First-principles data

SevenNet-0 (machine-learned potential) predicts that Nb₂Si₂C₃ in I4/mmm, No. 139 has a unit cell volume of 162.8 Å³, a number of atoms in the cell of 14 and a volume per atom of 11.62 Å³.
DFT-HSE06 predicts that Cu₂HgSnS₃Te in Cm, No. 8 has a unit cell volume (16 atoms) of 378.0 Å³.
r2SCAN+rVV10 gives Sr3Ag2I8 in C2/m a unit cell volume of 1079 Å³ and a number of formula units Z of 2.
DFT-r2SCAN predicts that MgZrRh₂ in P4/mmm, No. 123 has a unit cell volume (4 atoms) of 65.32 Å³ and a volume per atom of 16.33 Å³.
PET-OMat-S (machine-learned potential) predicts that Sr₃CeHg₄ in Im-3m, No. 229 has a unit cell volume of 500.5 Å³ and a number of formula units Z of 2.
AM05 predicts that YRuZnSi2 in I-4m2 has a unit cell volume (Z = 2) of 160.6 Å³.
DFT-r2SCAN gives Cs₂PtAs₂ in Pnma, No. 62 a unit cell volume (20 atoms) of 719.2 Å³ and a volume per atom of 35.96 Å³.
PET-MAD-S 1.6 (machine-learned potential) predicts that V₄Rh₄Ga₂BiSb in I-4, No. 82 has a unit cell volume of 418.6 Å³ and a number of formula units Z of 2.